Calculated properties

[hybrid DFT (HSE06)] hexagonal La2O3, diffusion of interstitial vanadium, q=+2, unpaired electrons: 3 (remark: The lowest form's or the saddle's largest moves, in the smaller cell and then in HSE06, add up to over 0.8 Å, so HSE06's value is less sure): migration barrier (within the (0 0 1) plane) = 1.76 eV